Simulation summary

Formula & Symmetry & Theory & Result \\
\hline
Al$_{12}$Au$_{7}$Ca$_{2}$ & P$\bar{3}$ & DFT (r2SCAN) & ΔE$_{hull}$ 50 meV/atom; cohesive energy (E$_{coh}$) 3.91 eV per atom; Fermi-level density of states 0.34 per eV per atom; bare Sommerfeld coefficient 16.6 mJ/(mol K²); density 7.66 g/cm3; E$_{form}$ (SOC) -0.559 eV per atom \\
Al$_{2}$Sr$_{3}$Si$_{3}$ & Cmcm & DFT (r2SCAN) & ΔE$_{hull}$ 102 meV/atom; cohesive energy (E$_{coh}$) 3.71 eV per atom; Fermi-level density of states 0.42 per eV per atom; bare Sommerfeld coefficient 7.92 mJ/(mol K²); density 3.23 g/cm3 \\
InRh$_{5}$Y$_{2}$Si$_{2}$ & P4/mbm & DFT (r2SCAN) & ΔE$_{hull}$ 0.0 meV/atom; cohesive energy (E$_{coh}$) 5.72 eV per atom; Fermi-level density of states 0.28 per eV per atom; bare Sommerfeld coefficient 6.6 mJ/(mol K²); density 8.61 g/cm3 \\
Tm2Ni12P7 & P-6 & DFT (r2SCAN) & ΔE$_{hull}$ 0.0 meV/atom; Fermi-level density of states 0.47 per eV per atom; bare Sommerfeld coefficient 23.5 mJ/(mol K²); density 8.27 g/cm3 \\